DFT results

Calculations on orthorhombic ordered CdS0.25Se0.25Te0.5 in Fmm2 with DFT (PBEsol) yield a conventional cell volume (32 atoms) of 965.4 Å³.
Calculations on cubic scandium tantalum niobium oxide (Sc6TaNbO2) in Fm-3m with optB88-vdW yield a conventional cell volume of 687.7 Å³, a number of formula units Z of 4 and a volume per atom of 17.19 Å³.
Calculations on NCl in F-43m with r²SCAN+rVV10 yield a conventional cell volume (Z = 4) of 134.4 Å³.
With DFT (r2SCAN), we obtain for triclinic intermetallic Cu2Ag2Al3 in P1 a conventional cell volume (Z = 1) of 102.4 Å³.
With DFT (r2SCAN), we obtain for Ca4Au5Zn2 in P2/m a conventional cell volume (Z = 1) of 250.4 Å³.
Calculations on Ag2Cd3Cl8 in R-3m with r²SCAN+rVV10 yield a conventional cell volume (hexagonal axes, Z = 3) of 983.2 Å³.
Calculations on monoclinic C8H4BrN2OTl in P2_1/c with r²SCAN+rVV10 yield a conventional cell volume of 873.1 Å³ and a number of atoms in the cell of 68.
Calculations on spinel ZnAl2S4 with rev-vdW-DF2 yield a conventional cell volume (Z = 8) of 1012 Å³.
Calculations on 3R-LaCuO2 with PET-OMAD-S+D3(BJ) (machine-learned potential) (remark: doubtful: it relaxed to a cell whose proportions differ from the given one's by over 8%) yield a conventional cell volume (hexagonal axes) of 207.9 Å³, a number of formula units Z of 3 and a volume per atom of 17.33 Å³.
With DFT (r2SCAN), we obtain for tetragonal intermetallic Nb5W4 in I4/mmm a conventional cell volume of 305.1 Å³, a number of atoms in the cell of 18 and a volume per atom of 16.95 Å³.
With DFT (PBEsol), we obtain for orthorhombic cesium silver niobium sulfide (Cs2AgNbS4) in Fddd a conventional cell volume (64 atoms) of 2007 Å³.
Calculations on tetragonal intermetallic MoAl in P4/nmm with SevenNet-l3i5 (machine-learned potential) yield a conventional cell volume of 61.76 Å³, a number of atoms in the cell of 4 and a volume per atom of 15.44 Å³.